First-principles data

* HfZr3Se8 in Pmm2: SevenNet-l3i5 (machine-learned potential) (remark: doubtful: it relaxed to a cell whose proportions differ from the given one's by over 8%) volume of the conventional unit cell 288.9 Å³, number of formula units Z 1, volume per atom 24.08 Å³
* ScGa2YN4 (scandium gallium yttrium nitride) in Pmm2: HSE06 hybrid DFT volume of the conventional unit cell (Z = 1) 109.6 Å³, volume per atom 13.70 Å³
* Li2ZnB2O5 in P1: HSE06 hybrid DFT volume of the conventional unit cell (10 atoms) 98.70 Å³
* NiTcO3 (nickel technetium oxide) in Pnna: r2SCAN+U volume of the conventional unit cell (Z = 4) 216.8 Å³
* Ag7Ni3 intermetallic in C2/m: DFT (PBEsol) volume of the conventional unit cell (20 atoms) 295.2 Å³
* HfSi5C4Ge2 in Pmm2: DFT (PBE) volume of the conventional unit cell (12 atoms) 173.3 Å³
* SrCrHO2 in Ama2: r2SCAN meta-GGA volume of the conventional unit cell (Z = 8) 468.0 Å³, volume per atom 11.70 Å³
* delafossite-type copper tantalum nitride: DFT (PBE) volume of the conventional unit cell (hexagonal axes) 151.0 Å³, number of atoms in the cell 12, volume per atom 12.58 Å³